Calculated properties

Al2Pt3Sr in P6/mmm, (10-10) face, top layer a half-occupied layer of SrPt, then Al by DFT-r2SCAN => surface energy σ 1.54 J m-2
Mg2SnGeN4 in Pmn21, (010) surface by DFT-r2SCAN => surface energy σ 1.36 J m-2
GaAgSi2P4 in I-4, (211) face by DFT-r2SCAN (remark: may be polar) => surface energy σ 0.95 J m-2
AuLaO in P4/nmm, (101) face, 10.6 Å thick film by MACE-MPA-0+D3(BJ) (machine-learned potential) => surface energy σ 1.07 J m-2
Co2K6O7 in P2_1/c, (10-2) face, top layer O, then K by r2SCAN+U => surface energy σ 0.35 J m-2
Sn2GaSb in P3m1, (10-13) face by r2SCAN+rVV10 => surface energy σ 0.70 J m-2
CsHgAlTe3 in P21/c, (210) surface by DFT-r2SCAN => surface energy σ 0.10 J m-2
Cu2InAlTe4 in I-42m, (102) surface by r2SCAN+rVV10 => surface energy σ 0.50 J m-2
Ba2CdAsBi in Cmc2_1, (110) face, 13.7 Å thick film by DFT-r2SCAN => surface energy σ 0.63 J m-2
Ni2YB2 in C2/c, (101) face, top layer NiB, then Y by DFT-r2SCAN => surface energy σ 2.37 J m-2
NaCl-type terbium nitride, (210) face, top layer TbN, then TbN by DFT-r2SCAN => surface energy σ 1.66 J m-2
AlZnAu4Sc2 in P-3m1, (01-13) face by DFT-r2SCAN => surface energy σ 1.43 J m-2